{"compound": "BaNb4O6", "space_group": "P4/mmm", "method": "DFT (r2SCAN)", "unit cell volume [Å³]": 144.4, "number of atoms in the cell": 11}
{"compound": "calcite-type NaNO₃", "method": "DFT (r2SCAN)", "volume of the unit cell (hexagonal axes) [Å³]": 365.5, "number of formula units Z": 6}
{"compound": "SrO", "space_group": "P6₃/mmc", "method": "DFT (r2SCAN)", "unit cell volume [Å³]": 67.65, "number of formula units Z": 2}
{"compound": "BN", "space_group": "Fmm2", "method": "r²SCAN+rVV10", "cell volume V (8 atoms) [Å³]": 70.81, "volume per atom [Å³]": 8.851}
{"compound": "Lu2N", "space_group": "R-3m", "method": "HSEsol", "cell volume V (hexagonal axes, Z = 3) [Å³]": 164.8}
{"compound": "CaAl₄O₇", "space_group": "C2/c", "method": "MACE-MPA-0+D3(BJ) (machine-learned potential)", "cell volume V (48 atoms) [Å³]": 602.9}
{"compound": "KCuPtS₃", "space_group": "P-31m", "method": "DFT (r2SCAN)", "unit cell volume (Z = 2) [Å³]": 252.8}
{"compound": "C2N2Te", "space_group": "Cmce", "method": "r²SCAN+D3(BJ)", "conventional cell volume [Å³]": 872.7, "number of formula units Z": 8, "volume per atom [Å³]": 21.82}
{"compound": "SiO₂", "space_group": "C2/c", "method": "DFT (r2SCAN)", "conventional cell volume [Å³]": 950.0, "number of formula units Z": 28}
{"compound": "PdSeO₃", "space_group": "P2₁/m", "method": "r²SCAN+rVV10", "unit-cell volume [Å³]": 150.1, "number of formula units Z": 2}
{"compound": "AlB2-type WB₂", "method": "DFT (r2SCAN)", "unit-cell volume [Å³]": 26.31, "number of formula units Z": 1}
{"compound": "KYCdTe₃", "space_group": "R3m", "method": "r²SCAN+rVV10", "unit-cell volume (hexagonal axes, Z = 3) [Å³]": 629.6}
{"compound": "La(OH)₃·H₂O", "space_group": "Pm", "method": "r²SCAN+D4", "volume of the unit cell (Z = 2) [Å³]": 182.6, "volume per atom [Å³]": 9.130}
{"compound": "HgSiCl₆", "space_group": "R-3", "method": "r²SCAN-L", "unit-cell volume (hexagonal axes, 24 atoms) [Å³]": 539.5}
{"compound": "Co₂Ni₂Cu₃", "space_group": "Imm2", "method": "EAM (force field)", "volume of the conventional unit cell [Å³]": 158.6, "number of formula units Z": 2, "volume per atom [Å³]": 11.33}
{"compound": "GaF3", "space_group": "R-3c", "method": "r²SCAN+U", "cell volume V (hexagonal axes, Z = 6) [Å³]": 276.5}